First-principles data

According to r2SCAN+rVV10, Ni1 Ru2 Ti1 (P4/mmm) has a volume of the conventional unit cell (4 atoms) of 52.03 Å³.
According to PET-OMat-S (machine-learned potential), AuCu2Sn3 (R-3) has a volume of the unit cell (hexagonal axes, 36 atoms) of 754.3 Å³ and a volume per atom of 20.95 Å³.